| formula | space group | theory | calculated energy band gap [eV] |
|---|---|---|---|
| monoclinic CaLa2MoO6 | P21/c | DFT-HSE06 | 1.91 |
| monoclinic Cd4PdPtY3 | Cm | DFT (LDA) | 0.00 |
| orthorhombic CMo2NTi2 | Imm2 | optB88-vdW | 0.00 |
| monoclinic Cl2I4In2U | C2/m | r2SCAN+rVV10 | 0.95 |